Simulation summary

When BiO9P3 (space group P2_1/c, monoclinic) (at T = 600 K) is calculated with DFT-r2SCAN, the third-order force as a percentage of the second-order force for classical thermal displacements is 18.

We ran DFT-PBEsol on O6PbSc2Ti (space group R3, rhombohedral) (under biaxial strain of +2.4% in the (0001) plane) and found that its static εr is 36.5.

We ran r2SCAN+rVV10 on fcc Ag(111) deposited on rhombohedral Ca2AsI(0001) (remark: this method failed a lab check: work of separation) and found that its work of separation is 0.304 J/m².

We ran HSE06 with spin–orbit coupling on an InxGa1−xP (x = 0.0625)/InxAl1−xP (x = 0.0625) heterostructure, strained to GaP (001) and found that its conduction band lineup (In0.0625Al0.9375P measured from In0.0625Ga0.9375P) is -0.542 eV, its valence band lineup (In0.0625Ga0.9375P measured from In0.0625Al0.9375P) is 0.531 eV, its computed band gap Eg of In0.0625Ga0.9375P is 2.161 eV and its computed band gap Eg of In0.0625Al0.9375P is 2.150 eV.

We ran DFT-r2SCAN on dilute Ca_Co in BCo2 (space group I4/mcm, tetragonal) and found that its enthalpy of solution at saturation is 4.45 eV and its volume change of the host lattice is 11.5 Å³ per solute atom.

When CoO5Rb6Zn (space group Cm, monoclinic) is calculated with r2SCAN+U, the NN Co–O separation is 1.82 Å, the NN Zn–O separation is 1.88 Å and the NN Rb–O separation is 2.69 Å.

When Ge4Ta3Te4Zr (space group I4mm, tetragonal) is calculated with LDA (VWN), the density of states N(E) averaged over approximately EF ± 0.4 eV is 0.434 states/eV per atom.

When CGeTa2 (space group P6_3/mmc, hexagonal) is calculated with DFT-PBEsol, the electron-phonon resistivity at 300 K is 16.3 μΩ·cm.

When PbGeI4 (space group C2/m) is calculated with r2SCAN+rVV10 shifted to the HSE06 gap, the RI (589 nm, ⊥ bc plane) is 2.76, the index of refraction for b-polarized light (589 nm) is 2.87 and the refractive index along the c axis at 589 nm is 2.89.

When Br2Cl4GaGeRb (space group C2, monoclinic) is calculated with PBEsol+D3(BJ), the electron effective mass is 2.61 mₑ.

We ran revPBE0 on BeGe2N4Zn (space group I-4, tetragonal) and found that its cell volume per atom is 10.3 Å^3/atom.

When B6LaRh12 (space group R-3m, rhombohedral) is calculated with DFT-r2SCAN, the magnitude of CQ(B) is 0.542 MHz and the frequency of the uppermost B NQR line is 0.298 MHz.

We ran r2SCAN+rVV10 on AgBa2Sb (space group Fm-3m, cubic) and found that its cell volume per atom is 35.2 Å^3/atom.

We ran DFT-r2SCAN on O9P3Sn (space group P312, trigonal) and found that its static εr is 7.3.

We ran r2SCAN+rVV10 with HSE06 band edges on Te vacancy in Te2SO7 (space group Pmn21) (remark: From another starting structure this defect rearranged the whole cell, so a lower form exists, its energies are upper limits, and its levels may be wrong) and found that its unpaired electron count at charge +2 is 0.00, its unpaired electron count at charge +1 is 1, its unpaired electron count at charge -1 is 1, its unpaired electron count at charge -2 is 0.00 and its unpaired electron count at charge -4 is 0.00.

We ran DFT-r2SCAN on RhSc2Sn6 (space group Cmmm, orthorhombic) and found that its theoretical density is 7.28 g/cm^3, its decomposition energy (negative if stable) is 26 meV atom⁻¹, its E_coh is 4.07 eV/atom and its density of states at the Fermi level is 0.48 per eV per atom.

We ran HISS on As4BGa2In (space group R3m, rhombohedral) (under biaxial strain of -0.8% in the (0001) plane) (remark: doubtful) and found that its computed bandgap energy is 0.44 eV.

When La2Pt2ScZr (space group Ibam, orthorhombic) is calculated with DFT-r2SCAN, the perceptual lightness L* is 78, the CIELAB a* is -3, the CIELAB b* is 7 and the C* (CIELAB color) is 8.

When Sr2Pt2In (space group C2/c) is calculated with DFT-r2SCAN (remark: metallic, and in good metals electrons carry most of the heat), the ratio of bulk modulus to shear modulus is 2.30, the longitudinal sound velocity is 3.45 km/s, the vt is 1.81 km/s, the mean sound speed is 2.02 km/s, the Debye temp. is 206 K and the minimum lattice thermal conductivity is 0.46 W/mK.

When skutterudite As12CeRu4 is calculated with DFT-r2SCAN, the B0 is 137 GPa.

We ran DFT-r2SCAN on IrMnMoSi (space group F-43m, cubic) and found that its B0 is 238 GPa.

We ran r2SCAN+rVV10 on Ni2PtSe6 (space group C2/m, monoclinic) and found that its density of states at the Fermi level with spin-orbit coupling is 0.44 per eV per atom.

When H3InO3 (space group R-3, rhombohedral) is calculated with DFT-r2SCAN, the hull distance is 0.0 meV atom⁻¹, the E_coh is 3.93 eV/atom and the theoretical density is 4.34 g/cm^3. As measured, H3InO3 (cubic, Im-3) has a density of 4.4 g/cm³ (298 K).

When Se7Si2Y2 (space group C2/m, monoclinic) is calculated with DFT-PBEsol, the min. optical phonon freq. at Γ (imag. as negative) is -121.7 1/cm.